Formula; Symmetry; Method; Result
ScHfRuRh; P4mm; DFT-r2SCAN; "V_zz(Sc) 0.10 ×10²¹ V/m²; asymmetry parameter of the electric field gradient at Sc 0.00; Sc quadrupolar coupling magnitude 0.536 MHz; highest nuclear quadrupole resonance frequency of scandium 0.115 MHz; V_zz(Hf) 2.90 ×10²¹ V/m²; asymmetry parameter of the electric field gradient at Hf 0.00"
Ca2NpVO6; P21/c; r²SCAN+U; "V_zz(Ca) -2.56 ×10²¹ V/m²; asymmetry parameter of the electric field gradient at Ca 0.36; Ca quadrupolar coupling magnitude 2.52 MHz; highest nuclear quadrupole resonance frequency of calcium 0.534 MHz; V_zz(V) -6.74 ×10²¹ V/m²; asymmetry parameter of the electric field gradient at V 0.26"
ordered Cs1.5Rb0.5AuSb; Pm; r²SCAN+rVV10; "V_zz(Rb) -0.39 ×10²¹ V/m²; Rb quadrupolar coupling magnitude 1.25 MHz; highest nuclear quadrupole resonance frequency of rubidium 0.626 MHz"
PtAg2Au4; C2/m; DFT-r2SCAN; "V_zz(Ag) -5.45 ×10²¹ V/m²; asymmetry parameter of the electric field gradient at Ag 0.44"
Nb3Ag2; I4/mmm; DFT-r2SCAN; "V_zz(Ag) -2.02 ×10²¹ V/m²; asymmetry parameter of the electric field gradient at Ag 0.00"
V3CoNi12; P4/mmm; DFT-r2SCAN; "V_zz(Co) -3.91 ×10²¹ V/m²; asymmetry parameter of the electric field gradient at Co 0.00; Co quadrupolar coupling magnitude 39.7 MHz; highest nuclear quadrupole resonance frequency of cobalt 8.52 MHz"
Ta4CuGe; I422; DFT-r2SCAN; "V_zz(Ta) -13.8 ×10²¹ V/m²; asymmetry parameter of the electric field gradient at Ta 0.39; Ta quadrupolar coupling magnitude 1061 MHz; highest nuclear quadrupole resonance frequency of tantalum 224 MHz; V_zz(Cu) 3.54 ×10²¹ V/m²; asymmetry parameter of the electric field gradient at Cu 0.00"
CaVMnP2; I-4m2; DFT-r2SCAN; "V_zz(Ca) -1.05 ×10²¹ V/m²; asymmetry parameter of the electric field gradient at Ca 0.00; Ca quadrupolar coupling magnitude 1.04 MHz; highest nuclear quadrupole resonance frequency of calcium 0.222 MHz; V_zz(V) 1.63 ×10²¹ V/m²; asymmetry parameter of the electric field gradient at V 0.00"
BaYMnTe4; P21/m; r²SCAN+rVV10; "V_zz(Ba) 4.30 ×10²¹ V/m²; asymmetry parameter of the electric field gradient at Ba 0.16; Ba quadrupolar coupling magnitude 24.5 MHz; highest nuclear quadrupole resonance frequency of barium 12.3 MHz; V_zz(Y) 4.37 ×10²¹ V/m²; asymmetry parameter of the electric field gradient at Y 0.76"
Ba2CaAg3Sn4; P-4m2; DFT-r2SCAN; "V_zz(Ba) 6.15 ×10²¹ V/m²; asymmetry parameter of the electric field gradient at Ba 0.47; Ba quadrupolar coupling magnitude 35.1 MHz; highest nuclear quadrupole resonance frequency of barium 18.2 MHz; V_zz(Ca) -1.09 ×10²¹ V/m²; asymmetry parameter of the electric field gradient at Ca 0.00"
BiMn(AsO4)2; I-4m2; r²SCAN+U; "V_zz(Bi) -8.55 ×10²¹ V/m²; asymmetry parameter of the electric field gradient at Bi 0.00; Bi quadrupolar coupling magnitude 87.2 MHz; highest nuclear quadrupole resonance frequency of bismuth 14.5 MHz; V_zz(Mn) -2.05 ×10²¹ V/m²; asymmetry parameter of the electric field gradient at Mn 0.00"
Li5ReN4; Pmmn; DFT-r2SCAN; "V_zz(Re) 11.1 ×10²¹ V/m²; asymmetry parameter of the electric field gradient at Re 0.35; Re quadrupolar coupling magnitude 521 MHz; highest nuclear quadrupole resonance frequency of rhenium 153 MHz"
HfAuZn; P-62m; DFT-r2SCAN; "V_zz(Zn) 2.22 ×10²¹ V/m²; asymmetry parameter of the electric field gradient at Zn 0.95"
Mg3Fe2Si3O12 garnet; -; r²SCAN+U; "V_zz(Si) -2.08 ×10²¹ V/m²; asymmetry parameter of the electric field gradient at Si 0.00; V_zz(O) 5.36 ×10²¹ V/m²; asymmetry parameter of the electric field gradient at O 0.44; O quadrupolar coupling magnitude 3.32 MHz; highest nuclear quadrupole resonance frequency of oxygen 0.961 MHz"
Zr2PtGe; P21/m; DFT-r2SCAN; "V_zz(Ge) -2.57 ×10²¹ V/m²; asymmetry parameter of the electric field gradient at Ge 0.30; Ge quadrupolar coupling magnitude 12.2 MHz; highest nuclear quadrupole resonance frequency of germanium 2.02 MHz"
Pt3AgZn6; P21/m; DFT-r2SCAN; "V_zz(Ag) -5.71 ×10²¹ V/m²; asymmetry parameter of the electric field gradient at Ag 0.12"